Calculated properties

We ran r2SCAN on rhombohedral Cr₃TaS₈ (R3̄m, No. 166) (remark: metallic, and in good metals electrons carry most of the heat) and found that its B/G ratio is 1.99, its longitudinal wave velocity is 4.44 km s⁻¹, its shear wave velocity is 2.43 km s⁻¹, its average elastic wave velocity v_m is 2.71 km s⁻¹, its Debye characteristic temperature is 303 K and its glass limit of κ_lat is 0.73 W m-1 K-1. We ran r2SCAN on hexagonal HoCuGe (P6₃/mmc, No. 194) and found that its average Bader charge of Ho is 1.64 e, its average Bader charge of Cu is -0.47 e and its average Bader charge of Ge is -1.17 e. We ran r2SCAN on orthorhombic Cu₃GaO₆ (Pna2₁, No. 33) and found that its net magnetic moment μ is 0.20 μ_B/atom. We ran HSE06 on cubic Ag₃SO₄F (P4̄3m, No. 215) and found that its unit-cell edge length a is 5.056 Å, its density is 5.635 g cm⁻³, its mean nearest-neighbor separation is 1.942 Å, its minimum first-shell coordination distance d_min of O is 1.479 Å and its d_max from O to its first coordination shell is 1.479 Å. When ThP(100) [Fm3̄m]/ZnSe(110) [F4̄3m] is calculated with r2SCAN+rVV10 with HSE06 band edges (remark: this method failed a lab check: a barrier's change between two metals on one substrate), the n-type barrier height is 0.304 eV and the p-type barrier height is 2.04 eV. When rhombohedral Rb₃Be₂F₈ (R3̄m, No. 166) is calculated with HSE06, the theoretical E_g (one spin channel) is 9.92 eV. When tetragonal ordered MgTe₀.₇₅S₀.₂₅ (I4̄2m, No. 121) is calculated with HSE06+D3, the theoretical minimum direct band gap is 3.15 eV, the theoretical band-gap energy (incl. SOC) is 2.93 eV, the density is 3.66 g cm⁻³ and the formation energy ΔE_cp relative to the most competing phases is 98 meV per atom. We ran r2SCAN on orthorhombic ordered Hf₀.₅Zr₀.₅Sn₂ (Amm2, No. 38) and found that its Hf 5d electron count per atom (filled states) is 3.3, its mean energy of the filled hafnium 5d states measured from the Fermi level is -2.62 eV, its Zr 4d electron count per atom (filled states) is 3.3, its mean energy of the filled zirconium 4d states measured from the Fermi level is -2.40 eV, its Sn 5s electron count per atom (filled states) is 1.4 and its mean energy of the filled tin 5s states measured from the Fermi level is -8.01 eV. When trigonal HgCdNiF₆ (P3̄1c, No. 163) is calculated with r2SCAN+U, the electric field gradient V_zz at F is -8.60 ×10²¹ V/m² and the EFG asymmetry parameter η at the F site is 0.41. When orthorhombic K₂CoF₅ (Pmmm, No. 47) is calculated with r2SCAN+U, the closest Co–F contact distance is 1.89 Å and the closest K–F contact distance is 2.85 Å. When tetragonal BeZnGe₂As₄ (I4̄, No. 82) (+1% uniaxial strain along [110]) is calculated with r2SCAN-L, the theoretical bandgap is 0.75 eV. We ran HSE06 on a Feᵢ center in β-gallium oxide (remark: further charges may be stable) and found that its (+4/+3) thermodynamic transition level above the valence band edge is 0.14 eV, its (+4/+3) thermodynamic transition level below the conduction band edge is 4.07 eV, its (+3/+2) thermodynamic transition level above the valence band edge is 1.73 eV, its (+3/+2) thermodynamic transition level below the conduction band edge is 2.48 eV, its (+2/+1) thermodynamic transition level above the valence band edge is 3.43 eV and its (+2/+1) thermodynamic transition level below the conduction band edge is 0.78 eV. We ran HSE06+D3(BJ) on orthorhombic C₂Cl₄N₃P (Cmcm, No. 63) (at 4 GPa) (remark: without LO-TO splitting) and found that its maximum zone-center phonon frequency (no LO-TO splitting) is 1613 1/cm. We ran r2SCAN+rVV10 on a neutral v_Ba center (9-fold site) in trigonal Ba₃LaFe₂O₉ (P3̄m1, No. 164) (30-atom cell, from the pure elements) and found that its formation energy is 8.27 eV. When rhombohedral MgCd₂Zn₄O₇ (R3m, No. 160) is calculated with r2SCAN, the enthalpy of formation is -1.63 eV/atom. We ran r2SCAN+rVV10 on monoclinic YRu₃P₄ (P2₁/m, No. 11) and found that its cell volume per atom is 14.9 Å³ per atom. When tetragonal TiFe₃Al₂ (P4/mmm, No. 123) is calculated with PBEsol, the unit-cell edge length a is 2.892 Å, the lattice parameter c is 8.572 Å, the density is 6.238 g cm⁻³ and the mean nearest-neighbor separation is 2.488 Å. We ran HSE06 + SOC on the junction between CdS₀.₄₃₇₅Se₀.₄₃₇₅Te₀.₁₂₅ and InAs (substrate: GaSb(110)) and found that its valence band offset (first layer relative to the second layer) is -0.767 eV, its theoretical band gap E_g of the first layer is 1.373 eV and its theoretical band gap E_g of the second layer is 0.253 eV. We ran r2SCAN on La7In3N2 (Cmmm) and found that its energy width ΔE of the hyperbolic window is 0.00 eV and its mean ε2 over 800–2500 nm (interband only, no Drude term) is 30. When the (0001) surface of phi-Mn₃Al₁₀ (3 Al termination above Mn₃Al₃) is calculated with r2SCAN, the workfunction is 4.03 eV. When orthorhombic Cu₃TaTe₂Se₂ (Cmm2, No. 35) is calculated with r2SCAN+rVV10, the B/G ratio is 1.56, the longitudinal wave velocity is 3.30 km s⁻¹, the shear wave velocity is 1.94 km s⁻¹, the average elastic wave velocity v_m is 2.15 km s⁻¹, the Debye characteristic temperature is 222 K and the glass limit of κ_lat is 0.48 W m-1 K-1. When rhombohedral K₄PuO₆ (R3̄c, No. 167) is calculated with HSE06, the theoretical minimum direct band gap is 2.33 eV. When tetragonal NbPd₅Si (P4/mmm, No. 123) is calculated with PET-OMat-S (machine-learned potential), the G_VRH is 57.70 GPa, the E_VRH is 155.8 GPa, the second-order elastic constant C11 is 224.0 GPa, the second-order elastic constant C12 is 149.5 GPa, the second-order elastic constant C13 is 140.9 GPa and the second-order elastic constant C33 is 244.7 GPa. We ran r2SCAN on RhPt3Sb8 (R-3) and found that its N(E_F) is 0.27 per eV per atom.